Simulation summary

PBE0 gives Zn on Al's site next to Zn on Al's site in α-Al2O3 in R-3c an E(+2/+1) - E_VBM of 0.61 eV, an E(+1/0) - E_VBM of 0.89 eV, an E(0/-1) - E_VBM of 1.39 eV and an E(-1/-2) - E_VBM of 2.09 eV. r2SCAN+rVV10 gives a random solid solution of CdSi0.1Sn0.9P2 in I-42d a mixing enthalpy ΔH_mix of 4.5 meV/atom, an interaction parameter Ω of 0.199 eV per shared site, a theoretical density of 4.76 g/cm^3 and a deviation from Vegard's law, (V − V_Vegard)/V_Vegard of 0.0 %. r2SCAN+rVV10 gives monolayer GeSe on W(100) (remark: the sheet didn't stay whole) an ideal work of separation (unrelaxed) of 5.56 J m⁻², a work function Φ of the contact of 4.20 eV and a sheet-induced vacuum level shift of 0.291 eV. DFT (r2SCAN) gives Sc2Pt2In3Ge in Cm a shear modulus of elasticity of 44.1 GPa, a Young's modulus of elasticity of 117 GPa, a Poisson coefficient of 0.33, a theoretical density of 9.47 g/cm^3, a bulk modulus B of 111 GPa and a universal anisotropy factor A_U of 1.3. r2SCAN+rVV10 with HSE06 band edges gives a SrIn2P2(0001)/Ge2Sb2Te5(0001) junction a VBO (SrIn2P2 − Ge2Sb2Te5) of 0.00 eV and a CBO (SrIn2P2 − Ge2Sb2Te5) of 0.67 eV. r2SCAN+rVV10 gives Rb4BiH in Cmcm a minimum rubidium–hydrogen bond distance d_min of 2.76 Å and a minimum rubidium–bismuth bond distance d_min of 3.84 Å. DFT (r2SCAN) gives Y6Pt2Sn in Immm a ρλ along the worst axis of 57.4 ×10⁻¹⁶ Ω m². r2SCAN+D4 predicts that SbTe2 in C2/m has a theoretical density of 6.19 g/cm^3, an energy relative to the most stable decomposition products of 51 meV/atom and a DOS at the Fermi level of 0.12 per eV per atom. r2SCAN with spin–orbit coupling predicts that Na2CuAs in Cmcm (remark: The undoped crystal's own electrons and holes change the coefficient by 10 μV/K or more up to 10¹⁹ per cm³ at 900 K, and the second set's often at heavier doping and lower temperature too. Those values hang on the gap, and on giving electrons and holes the same relaxation time. r2SCAN usually makes a gap too narrow. HSE06 gives these bands a gap of 1.27 eV) has a 600 K intrinsic carrier concentration of 1.7e+16 cm⁻³ and a 900 K intrinsic carrier concentration of 6.1e+17 cm⁻³. r2SCAN+rVV10 predicts that glassy Al2O3-SiO2-Y2O3 (molar ratio 49.6:37.4:13) (remark: a learned potential made the glass) has a mass per unit volume of 3.26 g/cm^3. DFT-LDA predicts that BaHo2ZnO5 in Pnma has a ΔE_f of -3.3 eV atom⁻¹. DFT (r2SCAN) gives Sr2LiO2Br in R-3m a theoretical density of 3.697 g/cm^3, a mean NN distance of 2.236 Å, a length of lattice vector a of 3.939 Å, a c-axis length of 29.50 Å and an average Li-site bond length (2 nearest neighbors) of 1.778 Å.